Computed values

Within r²SCAN, ScTi₂Pd₂In₃ (space group Amm2) is found to have a magnetic moment of 0.00 μB/formula unit.

Within LAK, MnZnS₂ (space group Cm) is found to have a net moment per formula unit of 0.00 μB.